DFT results

Task: estimate the PBEsol result for La4CON2 [No. 139].
Answer: theoretical density 6.94 g cm⁻³, decomposition energy (negative if stable) 134 meV/atom and DOS at EF 0.32 per eV per atom

Q: What does r²SCAN give for Mg2TaNi3Bi3 [No. 9]?
A: The distance to the convex hull is 95 meV/atom, the cohesive energy is 3.75 eV atom⁻¹, the theoretical density is 9.80 g cm⁻³ and the formation energy with SOC is -0.134 eV atom⁻¹.